Q: What does HSE06+D3(BJ) give for NbS2 (niobium(IV) sulfide) in Pa-3?
A: The unit-cell volume (Z = 4) is 214.2 Å³.

Q: What does r2SCAN meta-GGA give for the nickel tantalum oxide Ni5Ta3O12 in R3c?
A: The unit-cell volume (hexagonal axes) is 1279 Å³ and the number of atoms in the cell is 120.

Q: What does DFT (PBEsol) give for VW4C3 in I4/mcm?
A: The unit-cell volume is 358.9 Å³ and the number of formula units Z is 4.

Q: What does r²SCAN+rVV10 give for ThCl2F2 in C2/m?
A: The unit-cell volume (Z = 4) is 406.8 Å³.

Task: estimate the BEEF-vdW result for intermetallic Sc3Pd in Immm.
Answer: unit-cell volume 169.9 Å³ and number of formula units Z 2

Q: What does r2SCAN meta-GGA give for In2PSb in P3m1?
A: The unit-cell volume is 363.9 Å³ and the number of formula units Z is 3.

Task: estimate the r2SCAN meta-GGA result for TlAg4S3 in P4/mmm.
Answer: unit-cell volume (8 atoms) 174.3 Å³

Task: estimate the rev-vdW-DF2 result for BaPd2As2 in P4/mmm.
Answer: unit-cell volume (5 atoms) 112.2 Å³

Q: What does SevenNet-l3i5 (machine-learned potential) give for the lead hafnium titanium oxide Pb3Hf2TiO9 in P4/mmm?
A: The unit-cell volume (15 atoms) is 207.0 Å³.

Q: What does DFT (PBEsol) give for AgCuNiSn in R-3m?
A: The unit-cell volume (hexagonal axes, 24 atoms) is 351.4 Å³.

Q: What does HISS give for Zn3Cd4S5Te2 in R3m?
A: The unit-cell volume (hexagonal axes, 42 atoms) is 1054 Å³ and the volume per atom is 25.10 Å³.

Q: What does HISS give for intermetallic TaNiCu2 in P4mm?
A: The unit-cell volume (4 atoms) is 51.90 Å³ and the volume per atom is 12.97 Å³.